r2SCAN meta-GGA run on Al11LaPt [C2/m] finished: lanthanum electric field gradient (Vzz) = -2.52 ×10²¹ V/m², La quadrupolar coupling magnitude = 12.5 MHz, frequency of the uppermost La NQR line = 2.65 MHz
r2SCAN meta-GGA run on Y2MnCo2 [Immm] finished: cobalt electric field gradient (Vzz) = 1.20 ×10²¹ V/m², EFG asymmetry parameter η at the Co site = 0.62, Co quadrupolar coupling magnitude = 12.2 MHz, frequency of the uppermost Co NQR line = 2.52 MHz
r2SCAN meta-GGA run on BaBi2Mo4O16 [C2/c] finished: barium electric field gradient (Vzz) = -14.2 ×10²¹ V/m², EFG asymmetry parameter η at the Ba site = 0.65, Ba quadrupolar coupling magnitude = 81.2 MHz, frequency of the uppermost Ba NQR line = 43.4 MHz, bismuth electric field gradient (Vzz) = 8.17 ×10²¹ V/m², EFG asymmetry parameter η at the Bi site = 0.95
r2SCAN meta-GGA run on Al11MnY [C2/m] finished: yttrium electric field gradient (Vzz) = -2.35 ×10²¹ V/m², EFG asymmetry parameter η at the Y site = 0.63, manganese electric field gradient (Vzz) = 1.53 ×10²¹ V/m², EFG asymmetry parameter η at the Mn site = 0.02, Mn quadrupolar coupling magnitude = 12.2 MHz, frequency of the uppermost Mn NQR line = 3.65 MHz
r2SCAN meta-GGA run on N3S3Sc4Ti2 [C2/c] finished: titanium electric field gradient (Vzz) = 2.06 ×10²¹ V/m², EFG asymmetry parameter η at the Ti site = 0.25, Ti quadrupolar coupling magnitude = 12.3 MHz, frequency of the uppermost Ti NQR line = 2.61 MHz
r2SCAN+rVV10 run on AsBiSb2 [R3m] finished: bismuth electric field gradient (Vzz) = -3.70 ×10²¹ V/m², EFG asymmetry parameter η at the Bi site = 0.00, Bi quadrupolar coupling magnitude = 37.7 MHz, frequency of the uppermost Bi NQR line = 6.29 MHz, arsenic electric field gradient (Vzz) = -4.99 ×10²¹ V/m², EFG asymmetry parameter η at the As site = 0.00
r2SCAN meta-GGA run on AlInPd2 [P2_1] finished: indium electric field gradient (Vzz) = -8.10 ×10²¹ V/m², EFG asymmetry parameter η at the In site = 0.21, In quadrupolar coupling magnitude = 151 MHz, frequency of the uppermost In NQR line = 25.1 MHz, aluminum electric field gradient (Vzz) = -2.24 ×10²¹ V/m², EFG asymmetry parameter η at the Al site = 0.29
r2SCAN meta-GGA run on PdPtRhSn [Pmmm] finished: tin electric field gradient (Vzz) = 4.08 ×10²¹ V/m², EFG asymmetry parameter η at the Sn site = 0.11
r2SCAN+rVV10 run on InK3Np2S6 [C2/m] finished: indium electric field gradient (Vzz) = 0.41 ×10²¹ V/m², EFG asymmetry parameter η at the In site = 0.28, In quadrupolar coupling magnitude = 7.65 MHz, frequency of the uppermost In NQR line = 1.27 MHz
r2SCAN+rVV10 run on MgMn3Se4 [Pmn2_1] finished: magnesium electric field gradient (Vzz) = 0.072 ×10²¹ V/m², EFG asymmetry parameter η at the Mg site = 0.38, Mg quadrupolar coupling magnitude = 0.348 MHz, frequency of the uppermost Mg NQR line = 0.102 MHz
r2SCAN meta-GGA run on Ag3Y [I4/mmm] finished: yttrium electric field gradient (Vzz) = 3.53 ×10²¹ V/m², EFG asymmetry parameter η at the Y site = 0.00
r2SCAN meta-GGA run on IrLaP [I4_1md] finished: lanthanum electric field gradient (Vzz) = 2.72 ×10²¹ V/m², EFG asymmetry parameter η at the La site = 0.74, La quadrupolar coupling magnitude = 13.5 MHz, frequency of the uppermost La NQR line = 2.73 MHz, phosphorus electric field gradient (Vzz) = -1.39 ×10²¹ V/m², EFG asymmetry parameter η at the P site = 0.14
r2SCAN+rVV10 run on CeCl8Rb2 [C2/m] finished: rubidium electric field gradient (Vzz) = -3.51 ×10²¹ V/m², EFG asymmetry parameter η at the Rb site = 0.59, Rb quadrupolar coupling magnitude = 11.3 MHz, frequency of the uppermost Rb NQR line = 5.99 MHz, cerium electric field gradient (Vzz) = 7.02 ×10²¹ V/m², EFG asymmetry parameter η at the Ce site = 0.52
r2SCAN meta-GGA run on CsPN2 [C2/c] finished: nitrogen electric field gradient (Vzz) = 4.68 ×10²¹ V/m², EFG asymmetry parameter η at the N site = 0.41, N quadrupolar coupling magnitude = 2.31 MHz, frequency of the uppermost N NQR line = 1.97 MHz
r2SCAN meta-GGA run on CP3S4Y8 [R-3m] finished: carbon electric field gradient (Vzz) = 0.25 ×10²¹ V/m², EFG asymmetry parameter η at the C site = 0.00, phosphorus electric field gradient (Vzz) = 0.51 ×10²¹ V/m², EFG asymmetry parameter η at the P site = 0.44
r2SCAN meta-GGA run on GaMg3Sr2 [R-3m] finished: strontium electric field gradient (Vzz) = -2.14 ×10²¹ V/m², EFG asymmetry parameter η at the Sr site = 0.00, Sr quadrupolar coupling magnitude = 15.8 MHz, frequency of the uppermost Sr NQR line = 2.63 MHz, magnesium electric field gradient (Vzz) = -0.35 ×10²¹ V/m², EFG asymmetry parameter η at the Mg site = 0.73
r2SCAN+rVV10 run on Ca2LaRu [Cmcm] finished: calcium electric field gradient (Vzz) = 1.09 ×10²¹ V/m², EFG asymmetry parameter η at the Ca site = 0.56, Ca quadrupolar coupling magnitude = 1.08 MHz, frequency of the uppermost Ca NQR line = 0.224 MHz, lanthanum electric field gradient (Vzz) = -11.8 ×10²¹ V/m², EFG asymmetry parameter η at the La site = 0.27
r2SCAN meta-GGA run on CuKNa2O2 [I4mm] finished: potassium electric field gradient (Vzz) = 0.76 ×10²¹ V/m², EFG asymmetry parameter η at the K site = 0.00, K quadrupolar coupling magnitude = 1.11 MHz, frequency of the uppermost K NQR line = 0.555 MHz, sodium electric field gradient (Vzz) = -2.14 ×10²¹ V/m², EFG asymmetry parameter η at the Na site = 0.85
r2SCAN+U run on Br8CaNa2Np [P2/m] finished: sodium electric field gradient (Vzz) = 0.75 ×10²¹ V/m², EFG asymmetry parameter η at the Na site = 0.13, Na quadrupolar coupling magnitude = 1.88 MHz, frequency of the uppermost Na NQR line = 0.945 MHz, calcium electric field gradient (Vzz) = -3.84 ×10²¹ V/m², EFG asymmetry parameter η at the Ca site = 0.34
r2SCAN meta-GGA run on AsGe3S2Y6 [C2/m] finished: arsenic electric field gradient (Vzz) = -1.94 ×10²¹ V/m², EFG asymmetry parameter η at the As site = 0.85, As quadrupolar coupling magnitude = 14.6 MHz, frequency of the uppermost As NQR line = 8.14 MHz, sulfur electric field gradient (Vzz) = -1.21 ×10²¹ V/m², EFG asymmetry parameter η at the S site = 0.70
r2SCAN meta-GGA run on PtRh3Ru3 [P6_3/m] finished: ruthenium electric field gradient (Vzz) = -0.93 ×10²¹ V/m², Ru quadrupolar coupling magnitude = 10.3 MHz, frequency of the uppermost Ru NQR line = 2.86 MHz, rhodium electric field gradient (Vzz) = 0.97 ×10²¹ V/m², EFG asymmetry parameter η at the Rh site = 0.68
r2SCAN meta-GGA run on CaRh2Ga9 [P6/mmm] finished: calcium electric field gradient (Vzz) = -0.44 ×10²¹ V/m², EFG asymmetry parameter η at the Ca site = 0.00, Ca quadrupolar coupling magnitude = 0.431 MHz, frequency of the uppermost Ca NQR line = 0.092 MHz
r2SCAN meta-GGA run on Fe2GdGe2 [I4/mmm] finished: gadolinium electric field gradient (Vzz) = -1.89 ×10²¹ V/m², EFG asymmetry parameter η at the Gd site = 0.00, Gd quadrupolar coupling magnitude = 58.1 MHz, frequency of the uppermost Gd NQR line = 29.0 MHz, iron electric field gradient (Vzz) = -0.73 ×10²¹ V/m², EFG asymmetry parameter η at the Fe site = 0.00
r2SCAN+rVV10 run on C6H8ClNO2 [P2_1/c] finished: nitrogen electric field gradient (Vzz) = 2.09 ×10²¹ V/m², EFG asymmetry parameter η at the N site = 0.05, N quadrupolar coupling magnitude = 1.03 MHz, frequency of the uppermost N NQR line = 0.786 MHz, chlorine electric field gradient (Vzz) = 2.77 ×10²¹ V/m², EFG asymmetry parameter η at the Cl site = 0.45